{"compound": "AgCrZrS4", "space_group": "Imma", "method": "r2SCAN", "vibrational contribution to the entropy at 50 K [J/(mol K)]": 25.2, "vibrational contribution to the entropy at 100 K [J/(mol K)]": 70.0, "vibrational contribution to the entropy at 200 K [J/(mol K)]": 151.9, "vibrational contribution to the entropy at 298 K [J/(mol K)]": 211.4, "vibrational contribution to the entropy at 600 K [J/(mol K)]": 327.6, "vibrational contribution to the entropy at 1000 K [J/(mol K)]": 415.1}
{"compound": "VTiSc2O6", "space_group": "R3", "method": "r2SCAN+U", "vibrational contribution to the entropy at 50 K [J/(mol K)]": 4, "vibrational contribution to the entropy at 100 K [J/(mol K)]": 26, "vibrational contribution to the entropy at 200 K [J/(mol K)]": 95, "vibrational contribution to the entropy at 298 K [J/(mol K)]": 162, "vibrational contribution to the entropy at 600 K [J/(mol K)]": 312, "vibrational contribution to the entropy at 1000 K [J/(mol K)]": 433}
{"compound": "CsH2PO3", "space_group": "P21/c", "method": "r2SCAN", "vibrational contribution to the entropy at 50 K [J/(mol K)]": 31.5, "vibrational contribution to the entropy at 100 K [J/(mol K)]": 69.3, "vibrational contribution to the entropy at 200 K [J/(mol K)]": 120.4, "vibrational contribution to the entropy at 298 K [J/(mol K)]": 156.8, "vibrational contribution to the entropy at 600 K [J/(mol K)]": 238.7, "vibrational contribution to the entropy at 1000 K [J/(mol K)]": 311.5}
{"compound": "Cd2TeS", "space_group": "P-4m2", "method": "r2SCAN+rVV10", "vibrational contribution to the entropy at 50 K [J/(mol K)]": 34.8, "vibrational contribution to the entropy at 100 K [J/(mol K)]": 74.8, "vibrational contribution to the entropy at 200 K [J/(mol K)]": 132.0, "vibrational contribution to the entropy at 298 K [J/(mol K)]": 168.8, "vibrational contribution to the entropy at 600 K [J/(mol K)]": 237.2, "vibrational contribution to the entropy at 1000 K [J/(mol K)]": 287.6}
{"compound": "SnBa4Sb4", "space_group": "P42/nmc", "method": "r2SCAN+rVV10", "vibrational contribution to the entropy at 50 K [J/(mol K)]": 95.4, "vibrational contribution to the entropy at 100 K [J/(mol K)]": 213.3, "vibrational contribution to the entropy at 200 K [J/(mol K)]": 357.3, "vibrational contribution to the entropy at 298 K [J/(mol K)]": 444.6, "vibrational contribution to the entropy at 600 K [J/(mol K)]": 600.3, "vibrational contribution to the entropy at 1000 K [J/(mol K)]": 714.6}
{"compound": "SnTi2CaO6", "space_group": "Amm2", "method": "r2SCAN", "vibrational contribution to the entropy at 50 K [J/(mol K)]": 12, "vibrational contribution to the entropy at 100 K [J/(mol K)]": 47, "vibrational contribution to the entropy at 200 K [J/(mol K)]": 130, "vibrational contribution to the entropy at 298 K [J/(mol K)]": 200, "vibrational contribution to the entropy at 600 K [J/(mol K)]": 351, "vibrational contribution to the entropy at 1000 K [J/(mol K)]": 472}
{"compound": "AlCs3Te3", "space_group": "P21/c", "method": "r2SCAN+rVV10", "vibrational contribution to the entropy at 50 K [J/(mol K)]": 100.8, "vibrational contribution to the entropy at 100 K [J/(mol K)]": 191.1, "vibrational contribution to the entropy at 200 K [J/(mol K)]": 298.9, "vibrational contribution to the entropy at 298 K [J/(mol K)]": 365.4, "vibrational contribution to the entropy at 600 K [J/(mol K)]": 485.8, "vibrational contribution to the entropy at 1000 K [J/(mol K)]": 574.7}
{"compound": "AlAuS2", "space_group": "R-3m", "method": "r2SCAN", "vibrational contribution to the entropy at 50 K [J/(mol K)]": 18.4, "vibrational contribution to the entropy at 100 K [J/(mol K)]": 41.6, "vibrational contribution to the entropy at 200 K [J/(mol K)]": 83.6, "vibrational contribution to the entropy at 298 K [J/(mol K)]": 116.0, "vibrational contribution to the entropy at 600 K [J/(mol K)]": 180.8, "vibrational contribution to the entropy at 1000 K [J/(mol K)]": 230.4}
{"compound": "MnSe2O5", "space_group": "C2/c", "method": "r2SCAN+U", "vibrational contribution to the entropy at 50 K [J/(mol K)]": 22.4, "vibrational contribution to the entropy at 100 K [J/(mol K)]": 62.4, "vibrational contribution to the entropy at 200 K [J/(mol K)]": 135.2, "vibrational contribution to the entropy at 298 K [J/(mol K)]": 192.8, "vibrational contribution to the entropy at 600 K [J/(mol K)]": 312.8, "vibrational contribution to the entropy at 1000 K [J/(mol K)]": 409.6}
{"compound": "AlHf2", "space_group": "I4/mcm", "method": "r2SCAN", "vibrational contribution to the entropy at 50 K [J/(mol K)]": 13.8, "vibrational contribution to the entropy at 100 K [J/(mol K)]": 39.9, "vibrational contribution to the entropy at 200 K [J/(mol K)]": 79.5, "vibrational contribution to the entropy at 298 K [J/(mol K)]": 106.5, "vibrational contribution to the entropy at 600 K [J/(mol K)]": 156.9, "vibrational contribution to the entropy at 1000 K [J/(mol K)]": 194.7}
{"compound": "Ba3Ti2O7", "space_group": "Fmm2", "method": "r2SCAN", "vibrational contribution to the entropy at 50 K [J/(mol K)]": 20, "vibrational contribution to the entropy at 100 K [J/(mol K)]": 74, "vibrational contribution to the entropy at 200 K [J/(mol K)]": 187, "vibrational contribution to the entropy at 298 K [J/(mol K)]": 277, "vibrational contribution to the entropy at 600 K [J/(mol K)]": 466, "vibrational contribution to the entropy at 1000 K [J/(mol K)]": 613}
{"compound": "LiF", "space_group": "Fm-3m", "method": "r2SCAN", "vibrational contribution to the entropy at 50 K [J/(mol K)]": 0.4, "vibrational contribution to the entropy at 100 K [J/(mol K)]": 4.6, "vibrational contribution to the entropy at 200 K [J/(mol K)]": 19.8, "vibrational contribution to the entropy at 298 K [J/(mol K)]": 34.2, "vibrational contribution to the entropy at 600 K [J/(mol K)]": 65.0, "vibrational contribution to the entropy at 1000 K [J/(mol K)]": 89.6, "experiment": "standard entropy 35.9 J/(mol K) (cubic, 298 K)"}
{"compound": "full-Heusler TiFe2Ge", "space_group": "Fm-3m", "method": "r2SCAN", "vibrational contribution to the entropy at 50 K [J/(mol K)]": 2.0, "vibrational contribution to the entropy at 100 K [J/(mol K)]": 16.8, "vibrational contribution to the entropy at 200 K [J/(mol K)]": 57.6, "vibrational contribution to the entropy at 298 K [J/(mol K)]": 90.4, "vibrational contribution to the entropy at 600 K [J/(mol K)]": 155.6, "vibrational contribution to the entropy at 1000 K [J/(mol K)]": 205.6}
{"compound": "SnZnGe2O6", "space_group": "C2/c", "method": "r2SCAN", "vibrational contribution to the entropy at 50 K [J/(mol K)]": 26, "vibrational contribution to the entropy at 100 K [J/(mol K)]": 73, "vibrational contribution to the entropy at 200 K [J/(mol K)]": 161, "vibrational contribution to the entropy at 298 K [J/(mol K)]": 231, "vibrational contribution to the entropy at 600 K [J/(mol K)]": 379, "vibrational contribution to the entropy at 1000 K [J/(mol K)]": 499}
{"compound": "InCuPt2", "space_group": "P4/mmm", "method": "r2SCAN", "vibrational contribution to the entropy at 50 K [J/(mol K)]": 21.2, "vibrational contribution to the entropy at 100 K [J/(mol K)]": 62.8, "vibrational contribution to the entropy at 200 K [J/(mol K)]": 122.4, "vibrational contribution to the entropy at 298 K [J/(mol K)]": 160.0, "vibrational contribution to the entropy at 600 K [J/(mol K)]": 228.8, "vibrational contribution to the entropy at 1000 K [J/(mol K)]": 279.2}
{"compound": "Cu2BaSi2O7", "space_group": "Pnma", "method": "r2SCAN", "vibrational contribution to the entropy at 50 K [J/(mol K)]": 19, "vibrational contribution to the entropy at 100 K [J/(mol K)]": 64, "vibrational contribution to the entropy at 200 K [J/(mol K)]": 152, "vibrational contribution to the entropy at 298 K [J/(mol K)]": 228, "vibrational contribution to the entropy at 600 K [J/(mol K)]": 396, "vibrational contribution to the entropy at 1000 K [J/(mol K)]": 538}
{"compound": "TaFeTe3", "space_group": "P21/m", "method": "r2SCAN+rVV10", "vibrational contribution to the entropy at 50 K [J/(mol K)]": 29.0, "vibrational contribution to the entropy at 100 K [J/(mol K)]": 79.0, "vibrational contribution to the entropy at 200 K [J/(mol K)]": 151.5, "vibrational contribution to the entropy at 298 K [J/(mol K)]": 198.0, "vibrational contribution to the entropy at 600 K [J/(mol K)]": 283.5, "vibrational contribution to the entropy at 1000 K [J/(mol K)]": 346.5}
{"compound": "IrAlYO6", "space_group": "P-31c", "method": "r2SCAN", "vibrational contribution to the entropy at 50 K [J/(mol K)]": 9.0, "vibrational contribution to the entropy at 100 K [J/(mol K)]": 34.2, "vibrational contribution to the entropy at 200 K [J/(mol K)]": 95.4, "vibrational contribution to the entropy at 298 K [J/(mol K)]": 152.1, "vibrational contribution to the entropy at 600 K [J/(mol K)]": 283.5, "vibrational contribution to the entropy at 1000 K [J/(mol K)]": 391.5}
{"compound": "C40 TiSi2", "space_group": "P6222", "method": "r2SCAN", "vibrational contribution to the entropy at 50 K [J/(mol K)]": 1.2, "vibrational contribution to the entropy at 100 K [J/(mol K)]": 10.2, "vibrational contribution to the entropy at 200 K [J/(mol K)]": 38.1, "vibrational contribution to the entropy at 298 K [J/(mol K)]": 62.1, "vibrational contribution to the entropy at 600 K [J/(mol K)]": 110.4, "vibrational contribution to the entropy at 1000 K [J/(mol K)]": 147.6, "experiment": "TiSi2 (Fddd): standard entropy 61.1 J/(mol K) (298.15 K)"}
{"compound": "NbNi2BO6", "space_group": "Pnma", "method": "r2SCAN+U", "vibrational contribution to the entropy at 50 K [J/(mol K)]": 5, "vibrational contribution to the entropy at 100 K [J/(mol K)]": 27, "vibrational contribution to the entropy at 200 K [J/(mol K)]": 90, "vibrational contribution to the entropy at 298 K [J/(mol K)]": 149, "vibrational contribution to the entropy at 600 K [J/(mol K)]": 289, "vibrational contribution to the entropy at 1000 K [J/(mol K)]": 407}
{"compound": "TlHo", "space_group": "Pm-3m", "method": "r2SCAN", "vibrational contribution to the entropy at 50 K [J/(mol K)]": 27.4, "vibrational contribution to the entropy at 100 K [J/(mol K)]": 55.6, "vibrational contribution to the entropy at 200 K [J/(mol K)]": 88.2, "vibrational contribution to the entropy at 298 K [J/(mol K)]": 107.8, "vibrational contribution to the entropy at 600 K [J/(mol K)]": 142.6, "vibrational contribution to the entropy at 1000 K [J/(mol K)]": 168.0}
{"compound": "SO3", "space_group": "P21/c", "method": "r2SCAN+rVV10", "vibrational contribution to the entropy at 50 K [J/(mol K)]": 8.8, "vibrational contribution to the entropy at 100 K [J/(mol K)]": 22.0, "vibrational contribution to the entropy at 200 K [J/(mol K)]": 46.8, "vibrational contribution to the entropy at 298 K [J/(mol K)]": 68.4, "vibrational contribution to the entropy at 600 K [J/(mol K)]": 119.6, "vibrational contribution to the entropy at 1000 K [J/(mol K)]": 164.4, "experiment": "standard entropy 70.7 J/(mol K) (β, 298 K)"}
{"compound": "IrP2O7", "space_group": "P-1", "method": "r2SCAN", "vibrational contribution to the entropy at 50 K [J/(mol K)]": 10, "vibrational contribution to the entropy at 100 K [J/(mol K)]": 36, "vibrational contribution to the entropy at 200 K [J/(mol K)]": 94, "vibrational contribution to the entropy at 298 K [J/(mol K)]": 148, "vibrational contribution to the entropy at 600 K [J/(mol K)]": 278, "vibrational contribution to the entropy at 1000 K [J/(mol K)]": 393}
{"compound": "Co2As2O7", "space_group": "Cm", "method": "r2SCAN+U", "vibrational contribution to the entropy at 50 K [J/(mol K)]": 19, "vibrational contribution to the entropy at 100 K [J/(mol K)]": 63, "vibrational contribution to the entropy at 200 K [J/(mol K)]": 151, "vibrational contribution to the entropy at 298 K [J/(mol K)]": 224, "vibrational contribution to the entropy at 600 K [J/(mol K)]": 384, "vibrational contribution to the entropy at 1000 K [J/(mol K)]": 516}